Calculations on Sn4FeAl2O (P-3m1, #164) with PBEsol yield a volume of the unit cell of 150.8 Å³, a number of atoms in the cell of 8 and a volume per atom of 18.86 Å³.